DFT results

With r²SCAN, we obtain for the Er-Ag-Pb compound ErAgPb (space group F-43m) a cell volume V (12 atoms) of 306.0 Å³.
Calculations on the Th-Mn compound ThMn5 (space group Amm2) with r²SCAN yield a cell volume V of 217.7 Å³ and a number of atoms in the cell of 12.
With r²SCAN, we obtain for CsPd3Hg5 (space group P6/mmm) a cell volume V (Z = 1) of 215.1 Å³.
Calculations on Ga2In2AsSb3 (space group R-3m) with r²SCAN-L yield a cell volume V (hexagonal axes) of 597.7 Å³ and a number of formula units Z of 3.
Calculations on the nickel manganese oxide Ni3MnO4 (space group R-3m) with r²SCAN+U yield a cell volume V (hexagonal axes, Z = 3) of 229.7 Å³.
With optB86b-vdW, we obtain for ScPdPtSn (space group F-43m) a cell volume V (Z = 4) of 281.0 Å³.
With r²SCAN, we obtain for the lanthanum palladium arsenide La2Pd8As (space group Amm2) a cell volume V of 416.5 Å³ and a number of atoms in the cell of 22.
Calculations on C15 Pd2Ca (space group Fd-3m) with GGA-PBEsol yield a cell volume V (Z = 8) of 440.3 Å³.
With GGA-PBEsol, we obtain for the sodium lithium oxide NaLiO (space group F-43m) a cell volume V (Z = 4) of 138.9 Å³.
Calculations on Au3SO4F (space group P-43m) with GGA-PBEsol yield a cell volume V of 125.3 Å³ and a number of atoms in the cell of 9.
With MACE-MPA-0 (machine-learned potential), we obtain for the cobalt platinum silicide CoPtSi2 (space group P21) a cell volume V (Z = 2) of 101.2 Å³.
Calculations on the barium nickel titanium oxide BaNi2TiO6 (space group I4/mcm) with r²SCAN+U yield a cell volume V of 532.0 Å³ and a number of formula units Z of 4.